Simulation summary

r²SCAN predicts that KTa(BO3)2 (R-3, no. 148) has a net moment of 0.00 μB/formula unit.
PBE gives Sc3NiC4 (Immm) a net moment of 0.00 μB/formula unit.